DFT results

Cu2MnSiS4 (Pmn21) / r2SCAN / highest phonon frequency ω$_{max}$: 536 1/cm / frequency of the uppermost LO branch as q → 0: 533 1/cm / first moment of the normalized phonon density of states: 235 1/cm / Θ$_{D}$ from the first moment of the phonon DOS: 451 K / largest gap in the phonon spectrum: 103 1/cm / zero-point vibrational energy (ZPVE): 43.8 meV/atom
Hf$_{5}$In (P4/mmm, tetragonal) / PET-MAD-S 1.6 (machine-learned potential) (remark: without LO-TO splitting) / highest optical phonon frequency at Γ: 139 1/cm
ZrNiGe(001) slab (Pnma, orthorhombic), thickness t = 10.9 Å / LDA / density of electronic states g(E) within roughly 0.2 eV on either side of the Fermi level: 0.678 states/eV per atom
monoclinic Bi$_{2}$Te$_{2}$O$_{5}$(TeO$_{3}$)$_{2}$, N-for-O substitution, Wyckoff site 4e at 0.37, 0.52, 0.04, growth conditions giving the lowest defect formation energy / r2SCAN with HSE06 band edges / defect formation energy E^f for a mid-gap Fermi level: 2.88 eV
Ba(N$_{3}$)$_{2}$ (P2$_{1}$/m, monoclinic) / r2SCAN / F$_{vib}$ including zero-point energy at 50 K: 102 meV/atom / F$_{vib}$ including zero-point energy at 100 K: 99 meV/atom / F$_{vib}$ including zero-point energy at 200 K: 85 meV/atom / F$_{vib}$ including zero-point energy at 298 K: 64 meV/atom / F$_{vib}$ including zero-point energy at 600 K: -33 meV/atom / F$_{vib}$ including zero-point energy at 1000 K: -211 meV/atom
amorphous MgAl2O4, interstitial B, mean over sites / HSE06 (remark: this method failed its lab check; a learned potential made the glass) / (2+/3+) CTL above the VBM: 4.44 eV / (2+/3+) CTL below the CBM: 0.73 eV / (+/2+) CTL above the VBM: 3.34 eV / (+/2+) CTL below the CBM: 1.83 eV / (+/3+) CTL above the VBM: 3.89 eV / (+/3+) CTL below the CBM: 1.28 eV
hexagonal BN, O-for-N substitution, defect formation energy minimized over growth conditions / r2SCAN+rVV10 with HSE06 band edges (remark: further charges may be stable; The perfect crystal gains by a distortion that a defect or a carrier set off in another calculation, so it is probably unstable at 0 K, and these numbers are for the undistorted form) / defect formation energy at the valence band maximum (q = +1): -1.64 eV
Ba$_{3}$TaAs$_{3}$O (Pnma, orthorhombic) / r2SCAN+rVV10 / elastic constant C$_{44}$: 8.5 GPa / elastic constant C$_{55}$: 16.1 GPa / elastic constant C$_{66}$: 11.5 GPa